First-principles data

Within HSE06, intermetallic TiRhAl5 (space group P4/mmm) is found to have a density of states N(E) averaged over approximately EF ± 0.2 eV of 0.283 states/eV per atom, a Voigt–Reuss–Hill shear modulus of 72.95 GPa, a VRH Young's modulus of 183.2 GPa, a C11 of 233.7 GPa, a C12 of 58.47 GPa and a C13 of 75.24 GPa. Within r2SCAN, W2Ta3CN4 (space group P3m1) (lattice parameters set to Ta3Zr2CN4 values) is found to have a density of states N(E) averaged over approximately EF ± 0.2 eV of 0.208 states/eV per atom, a Voigt–Reuss–Hill shear modulus of 190.4 GPa, a VRH Young's modulus of 458.5 GPa, a C11 of 505.5 GPa, a C12 of 122.7 GPa and a C13 of 100.6 GPa. The (100) face of calcium copper platinum germanide CaCuPtGe2 (space group I-4m2) (thickness t = 8.4 Å) was studied in r2SCAN, where its density of states N(E) averaged over approximately EF ± 0.2 eV equals 0.449 states/eV per atom. IrPt2Sn (space group P4/mmm) was studied in HSE06, where its density of states N(E) averaged over approximately EF ± 0.2 eV equals 0.454 states/eV per atom, its average electron speed at the Fermi level equals 3.842 10⁵ m/s, its Voigt–Reuss–Hill shear modulus equals 102.8 GPa, its VRH Young's modulus equals 271.5 GPa, its C11 equals 370.9 GPa and its C12 equals 195.0 GPa. Within TASK, the (001) surface of BaAuGe2 (space group Cmcm) (8.9 Å film) (remark: doubtful) is found to have a density of states N(E) averaged over approximately EF ± 0.2 eV of 0.437 states/eV per atom. Within OFR2, TiNbZn4 (space group F-43m) (-4.5% biaxial strain in the (001) plane) is found to have a density of states N(E) averaged over approximately EF ± 0.2 eV of 0.944 states/eV per atom. intermetallic NiPtBi2 (space group P-3m1) was studied in optB86b-vdW, where its density of states N(E) averaged over approximately EF ± 0.2 eV equals 0.559 states/eV per atom and its average electron speed at the Fermi level equals 7.282 10⁵ m/s. intermetallic W2Pt4Ni3 (space group C2/m) (+2.4% strain along [100], no Poisson relaxation) was studied in HSE06, where its density of states N(E) averaged over approximately EF ± 0.2 eV equals 0.353 states/eV per atom.